Calculated properties

Ge2Bi2S5 (No. 8) | MACE-MPA-0 (machine-learned potential) (remark: without LO-TO splitting) | highest-frequency Γ mode without LO–TO splitting: 245 cm⁻¹
TlHF2 (No. 194) | Hartree-Fock (remark: without LO-TO splitting) | highest-frequency Γ mode without LO–TO splitting: 1404 cm⁻¹